Computed values

formula & theory & remark & calculated pressure [GPa] \\
\hline
a-H$_{0.32}$N$_{0.31}$B$_{0.22}$Si$_{0.15}$ (mass density 1.967 g cm⁻³) & r2SCAN+rVV10 & a learned potential made the glass & 2.1 \\
a-Si$_{0.45}$N$_{0.55}$ (mass density 2.805 g cm⁻³) & r2SCAN+rVV10 & a learned potential made the glass & -8.6 \\
a-C$_{0.52}$H$_{0.48}$ (mass density 1.716 g cm⁻³) & r2SCAN+rVV10 & a learned potential made the glass & 7.0 \\